DFT results

Compound	Symmetry	Case	Method	Remark	Lattice thermal conductivity within one 100 nm grain (a) [W/(m K)]	Lattice thermal conductivity within one 100 nm grain (b) [W/(m K)]	Lattice thermal conductivity within one 100 nm grain (c) [W/(m K)]
LaPO4	Cmcm, No. 63	temperature: 600 K	r²SCAN	-	2.9	3.3	3.0
WTeSe	C2/m, No. 12	temperature: 300 K	r²SCAN+rVV10	metallic, and in good metals electrons carry most of the heat; the lattice part leaves out scattering by electrons, so may be too high	2.0	6.6	9.6
Ba6Sc2W3O18	R-3m, No. 166	temperature: 600 K	r²SCAN	-	1.9	1.9	1.5
HfO2	Pbca	at 300 K	r²SCAN	-	8.0	7.7	5.9
V7S8	P-1, No. 2	temperature: 600 K	r²SCAN	-	2.8	2.8	3.6
CuSeO3	P21/c, No. 14	temperature: 600 K	r²SCAN+rVV10	-	1.8	2.2	2.8
Sr3NiPtO6	R-3c	at 300 K	r²SCAN+U	-	2.2	2.2	3.0
MnP2O6	C2/c, No. 15	temperature: 300 K	r²SCAN+U	-	2.1	2.0	6.7
Ce3AlVS7	P63, No. 173	temperature: 600 K	r²SCAN	-	0.75	0.75	1.2
AgGaSnSe4	I-4, No. 82	temperature: 300 K	r²SCAN+rVV10	-	1.2	1.2	1.4
IrTe6Cl3	R-3c, No. 167	temperature: 300 K	r²SCAN+rVV10	-	0.47	0.47	2.6
VO	Pmmn, No. 59	temperature: 300 K	r²SCAN+U	-	39	31	27
CdBe2Se3	Fdd2, No. 43	temperature: 600 K	r²SCAN	-	1.9	1.6	1.7
AlAsTe	Pca21, No. 29	temperature: 600 K	r²SCAN	-	2.2	1.7	2.3
Y2IrO6	P21/c, No. 14	temperature: 600 K	r²SCAN	-	1.8	2.0	1.3
Hg2ZnTe3	Cc	at 300 K	r²SCAN+rVV10	-	0.43	0.37	0.48
MgBeSi2P4	I-4	at 300 K	r²SCAN	-	15	15	13
ZnCoPdO4	Imma, No. 74	temperature: 300 K	r²SCAN+U	-	8.5	13	8.3
Ta2Ru3Sn2	R3m, No. 160	temperature: 600 K	r²SCAN	-	3.8	3.8	3.7
Ba2AgF8	Immm, No. 71	temperature: 300 K	r²SCAN	-	1.1	1.4	0.89
Sr3YFeO6	R-3c, No. 167	temperature: 600 K	r²SCAN+U	-	1.9	1.9	3.6
K2SbB3O8	P21/c, No. 14	temperature: 600 K	r²SCAN	-	1.1	0.85	0.75
SrMnO(BO3)	Pnma, No. 62	temperature: 600 K	r²SCAN+U	-	1.4	2.0	1.6
Sn2P2Se6	P21/c, No. 14	temperature: 300 K	r²SCAN+rVV10	-	0.51	0.35	0.44
X1 phase Y2SiO5	-	temperature: 300 K	r²SCAN	-	2.0	2.3	2.5
SnGeO3	C2/c	at 300 K	r²SCAN	-	2.5	1.5	2.8
Sr2SiO3Cl2	I4/m, No. 87	temperature: 300 K	r²SCAN	-	0.82	0.82	0.91
Zn2V3O8	P1	at 300 K	r²SCAN+U	-	5.1	3.8	5.2
stannite-type Cu2CoSiS4	-	temperature: 600 K	r²SCAN	-	2.6	2.6	2.0
Ga2TeSe2	I41md	at 300 K	r²SCAN+rVV10	-	1.7	1.7	1.3
Sr3Fe2(SeO3)6	R-3c, No. 167	temperature: 300 K	r²SCAN+U	-	1.7	1.7	1.4
SrMgO2	Pnma, No. 62	temperature: 600 K	r²SCAN	-	3.0	4.3	2.2